First-principles data

r2SCAN run on La3Mg7Sn4 (#12) finished: La 5d orbital occupancy per atom = 2.5, centre of gravity of the occupied La 5d states with respect to the Fermi energy = -1.93 eV, La 4f orbital occupancy per atom = 0.1, centre of gravity of the occupied La 4f states with respect to the Fermi energy = -1.45 eV, Sn 5s orbital occupancy per atom = 1.6, centre of gravity of the occupied Sn 5s states with respect to the Fermi energy = -7.85 eV
r2SCAN run on BaCu9Sn4 (#140) finished: V/N = 17 Å3/atom
r2SCAN run on ZnP2N4 (R-3) finished: V/N = 11 Å3/atom
r2SCAN run on HfZrTiNi2Pd2As4 (Pm) finished: average partial charge on hafnium by Bader partitioning = 1.66 e, average partial charge on zirconium by Bader partitioning = 1.71 e, average partial charge on titanium by Bader partitioning = 1.43 e, average partial charge on nickel by Bader partitioning = -0.17 e, average partial charge on palladium by Bader partitioning = -0.45 e, average partial charge on arsenic by Bader partitioning = -0.89 e
r2SCAN+rVV10 with HSE06 band edges run on film of Sr2B2O5(001) on cubic LaAlO3(110) finished: valence-band offset (film minus the substrate) = -0.42 eV, conduction-band offset (film minus the substrate) = 0.88 eV
isotropic Eliashberg theory in r2SCAN run on Ba2Pt (#166) finished: isotropic Eliashberg Tc (r2SCAN) = 0.0 K
MACE-MPA-0+D3(BJ) (machine-learned potential) run on Rb2SrCd2O4 (#12) finished: GH = 22.73 GPa, Young's modulus (Voigt–Reuss–Hill average) = 58.19 GPa, Voigt-Reuss-Hill Poisson ratio ν_VRH = 0.280, longitudinal wave velocity of the polycrystalline aggregate = 3.862 km s⁻¹, transverse elastic wave velocity in the polycrystal = 2.135 km s⁻¹, Debye temperature ΘD from the average sound velocity = 259.8 K
r2SCAN+U run on GdNpO4 (#123) finished: Vzz at the Gd nucleus = -5.00 ×10²¹ V/m², electric field gradient asymmetry η at the gadolinium nucleus = 0.00, Gd quadrupolar coupling constant CQ (absolute value) = 154 MHz, frequency of the uppermost Gd NQR line = 76.8 MHz, Vzz at the O nucleus = 2.32 ×10²¹ V/m², electric field gradient asymmetry η at the oxygen nucleus = 0.51
r2SCAN+rVV10 run on glassy Si28.3Ca7.5O64.2 (remark: a learned potential made the glass; this method failed its lab check; its conductivities tend to be low) finished: harmonic Allen-Feldman heat conductivity at 300 K = 0.850 W/m·K, α(300 K) = 0.477 mm²/s
r2SCAN+U run on MnO2 (#84) finished: pressure derivative of the band gap = 19.7 meV/GPa, computed derivative of the band gap with respect to ln V = -1.81 eV, computed direct-gap volume deformation potential aV = -2.08 eV, log-log slope of magnetic moment versus volume = 0.50, bulk modulus (K) = 91.9 GPa; vs experiment: MnO2 (phase not stated): bulk modulus = 340 GPa (polycrystal, adiabatic, Birch-Murnaghan fit, initial density 4.31 g/cm3, shock-wave Hugoniot)
r2SCAN+rVV10 run on orthorhombic La4Ni3O10 (#64) finished: computed band-gap energy = 0.0 eV
HSE06 run on BiAm3Ru4O14 (R-3m) finished: computed direct band gap = 0.86 eV
HISS run on Pt2ZnGa2 (#164) finished: minimum optical phonon frequency ω_min at the Γ point (imaginary modes negative) = 96.51 cm-1
r2SCAN run on ordered Zn2Ga0.5Al0.5 (#47) finished: ε1 at 633 nm = -25, imaginary part of the relative permittivity at 633 nm = 17
r2SCAN run on Ti6W3Ni2Pd (#71) finished: computed band-gap energy = 0.0 eV
r2SCAN run on HgCd(CO3)2 (C2/c) finished: nearest-neighbour C–O distance = 1.27 angstrom, nearest-neighbour Cd–O distance = 2.29 angstrom, nearest-neighbour Hg–O distance = 2.31 angstrom